Simulation summary

Task: estimate the r2SCAN result for orthorhombic Y$_{2}$Ga$_{3}$Si (Pmm2).
Answer: principal component of the electric field gradient at the silicon site -1.51 ×10²¹ V/m² and Si-site field-gradient asymmetry parameter 0.54

Task: estimate the r2SCAN+rVV10 result for orthorhombic Ba$_{3}$SiAs$_{4}$ (Pnma).
Answer: principal component of the electric field gradient at the silicon site -2.59 ×10²¹ V/m² and Si-site field-gradient asymmetry parameter 0.55

Task: estimate the r2SCAN result for NiPtAu (I4mm).
Answer: principal component of the electric field gradient at the nickel site 4.81 ×10²¹ V/m², Ni-site field-gradient asymmetry parameter 0.00, magnitude of the Ni quadrupole coupling constant 18.8 MHz and position of the highest-frequency peak in the nickel NQR spectrum 9.42 MHz

Task: estimate the r2SCAN result for hexagonal ZrTiSbP (P-6m2).
Answer: principal component of the electric field gradient at the zirconium site -1.17 ×10²¹ V/m², Zr-site field-gradient asymmetry parameter 0.00, magnitude of the Zr quadrupole coupling constant 4.96 MHz, position of the highest-frequency peak in the zirconium NQR spectrum 1.49 MHz, principal component of the electric field gradient at the titanium site -1.22 ×10²¹ V/m² and Ti-site field-gradient asymmetry parameter 0.00